First-principles data

Compound  Symmetry  Theory  Result
VPb  P213  PET-OMat-S (machine-learned potential)  unit cell volume (8 atoms) 161.5 Å³
famatinite Cu3SbS4  I-42m  PBEsol  unit cell volume 303.2 Å³; number of atoms in the cell 16; volume per atom 18.95 Å³
TiVMo6N8  P-3m1  MACE-MPA-0 (machine-learned potential)  unit cell volume 157.5 Å³; number of formula units Z 1
montebrasite (LiAl(PO4)(OH))  -  BLYP  unit cell volume 170.1 Å³; number of atoms in the cell 18
B2 CdLa  -  PBEsol  unit cell volume 57.69 Å³; number of formula units Z 1; volume per atom 28.84 Å³
Ag2BiAlSe4  Pmn21  r2SCAN+rVV10  unit cell volume 428.8 Å³; number of formula units Z 2
MgSO4  P3121  r²SCAN  unit cell volume 250.7 Å³; number of formula units Z 3
MgLaZnIn  F-43m  r²SCAN  unit cell volume (16 atoms) 392.1 Å³
Sr3Th2HfP6  C2/m  r2SCAN+rVV10  unit cell volume (24 atoms) 620.2 Å³; volume per atom 25.84 Å³
CaS3  Aea2  GAM  unit cell volume 376.9 Å³; number of atoms in the cell 16
InNaO  P4/mmm  PBE  unit cell volume (3 atoms) 52.49 Å³; volume per atom 17.50 Å³
InGa4Al3N8  Cm  PBE  unit cell volume 378.3 Å³; number of atoms in the cell 32
Co2PdSi6  P-3m1  PET-OMat-S (machine-learned potential)  unit cell volume 124.7 Å³; number of atoms in the cell 9; volume per atom 13.86 Å³
FeCoPt3Ni4  Cm  EAM (force field)  unit cell volume 214.7 Å³; number of formula units Z 2
CdBe6S7  R3m  PBEsol  unit cell volume (hexagonal axes) 647.7 Å³; number of formula units Z 3
KNiP3O9  R3  MACE-MPA-0 (machine-learned potential)  unit cell volume (hexagonal axes, Z = 3) 636.7 Å³
CsHgSbSe3  P21/c  r2SCAN+rVV10  unit cell volume (24 atoms) 783.4 Å³
B3 AlP  -  LDA  unit cell volume (8 atoms) 160.0 Å³
W3Ru  Immm  r²SCAN  unit cell volume (Z = 2) 123.4 Å³; volume per atom 15.43 Å³
MgCd3O4  Pm  PET-OMat-S (machine-learned potential)  unit cell volume 126.0 Å³; number of formula units Z 1
CsHAs2O6  I-4  r²SCAN  unit cell volume 889.2 Å³; number of formula units Z 4
Al3PAs2  P3m1  MACE-MPA-0 (machine-learned potential)  unit cell volume 134.5 Å³; number of atoms in the cell 6
Pd4Ag3  I4/mmm  r²SCAN  unit cell volume 221.8 Å³; number of formula units Z 2; volume per atom 15.84 Å³
In4GaAsSb4  R3m  LDA  unit cell volume (hexagonal axes) 939.7 Å³; number of formula units Z 3
SiC  Cm  PBEsol  unit cell volume (12 atoms) 125.3 Å³; volume per atom 10.44 Å³
Li6Zr4S11  P-1  r²SCAN  unit cell volume 394.6 Å³; number of atoms in the cell 21
PbCu2GeS4  P3121  HSE06  unit cell volume (Z = 3) 507.1 Å³
ScCu2YO4  P-3m1  PET-OMat-S (machine-learned potential)  unit cell volume 114.8 Å³; number of atoms in the cell 8
Hf2Pt3Se10  P-3m1  PBE+D3(BJ)  unit cell volume 326.6 Å³; number of formula units Z 1
Ta4Co7Rh  P-1  SevenNet-0 (machine-learned potential)  unit cell volume (12 atoms) 157.1 Å³
SiO2  Cc  LDA  unit cell volume (24 atoms) 356.9 Å³; volume per atom 14.87 Å³
Hg2ZnWO6  R-3  r²SCAN  unit cell volume (hexagonal axes) 359.7 Å³; number of atoms in the cell 30